First-principles data

Calculations on Sn-119 Mossbauer data on orthorhombic NiSn₄Sr (No. 63) with DFT (r2SCAN) yield a mean isomer shift against CaSnO3 or SnO2 of 2.36 mm/s.

With DFT (r2SCAN), we obtain for tetragonal Au₂La₃Zn (No. 123) an electrons per atom (filled shells, La 5d) of 2.3, a band centre from the Fermi level (filled shells, La 5d) of -2.06 eV, an electrons per atom (filled shells, La 4f) of 0.2, a band centre from the Fermi level (filled shells, La 4f) of -1.66 eV, an electrons per atom (filled shells, Au 5d) of 9.6 and a band centre from the Fermi level (filled shells, Au 5d) of -4.83 eV.

With DFT (r2SCAN), we obtain for VRh2Ir (Amm2) a reflectance (450 nm) of 72 %, a reflectance (550 nm) of 72 %, a reflectance (633 nm) of 69 % and a reflectance (650 nm) of 69 %.

With r2SCAN+rVV10, we obtain for monoclinic LaTe₆Y₅ (No. 12) a wavelength (dip in reflectance) of 470 nm and a reflectance (dip in reflectance) of 9 %.

Calculations on monoclinic Ba₂LaLiTe₄ (No. 10) with r2SCAN+rVV10 yield an energy above hull of 73 meV/atom, a cohesive energy of 4.34 eV/atom, a density of 5.15 g/cm³ and a formation energy with spin-orbit coupling of -1.794 eV/atom.

With r2SCAN+rVV10 shifted to the HSE06 gap, we obtain for BeBr2 (Ibam) a refractive index at 589 nm (along a) of 1.79, a refractive index at 589 nm (along b) of 1.80 and a refractive index at 589 nm (along c) of 1.85.

With DFT (r2SCAN), we obtain for tetragonal Ge₂HgLa₂ (No. 127) an absorption of a small sphere in water (400 to 700 nm) of 15 μm²/μm³ and an absorption of a small sphere in water (700 to 1350 nm) of 4.4 μm²/μm³.

Calculations on monoclinic CuMoO₃ (No. 15) with r2SCAN+U yield an energy of formation of -1.47 eV/atom.

With r2SCAN, with independent particles, we obtain for hexagonal BiMg₁₄Sn (No. 187) a film's extinction coefficient k at 193 nm of 1.60 and a film's refractive index n at 193 nm of 0.17.

Calculations on MnFeAl2 (Fm-3m) with PET-OMat-S (machine-learned potential) yield an energy of formation of -0.29 eV/atom.

Calculations on tetragonal ErFS (No. 129) (at 600 K) with DFT (r2SCAN) yield a lattice thermal conductivity (a) of 2.7 W/(m K), a lattice thermal conductivity (b) of 2.7 W/(m K) and a lattice thermal conductivity (c) of 2.1 W/(m K).

Calculations on Os-189 Mossbauer data on monoclinic Cl₆CuOsTl (No. 5) with r2SCAN+rVV10 yield an isomer shift against a source of ¹⁸⁹Ir (Os) of 1.47 mm/s.

With r2SCAN+rVV10 with HSE06 band edges, we obtain for substitutional samarium on the barium site in hexagonal BaTe (No. 194) (in the growth that favours it most) (remark: further charges may be stable) a formation energy with Fermi level at valence band top (charge +1) of -0.99 eV and a formation energy with Fermi level at valence band top (charge -1) of 2.78 eV.

With r2SCAN+U, we obtain for alpha-O₄Sr₂V (No. 139) a mean phonon frequency (Sr) of 142 cm-1, a mean phonon frequency (V) of 317 cm-1 and a mean phonon frequency (O) of 379 cm-1.

Calculations on monoclinic O₉Ti₃V₂ (No. 15) with r2SCAN+U yield a density of 4.45 g/cm³ and an energy above competing phases of 14 meV/atom. When it is measured, the density is 4.48 g/cm³ (schreyerite).

Calculations on SnV3O8 (P1) with r2SCAN+U shifted to the HSE06 gap yield a theoretical onset above band gap of 0.14 eV, an onset of direct absorption at 10 per μm of 2.43 eV, a direct absorption at 589 nm of 0.00 per μm and an efficiency of an ideal solar cell 0.5 μm thick by direct absorption of 13.9 %.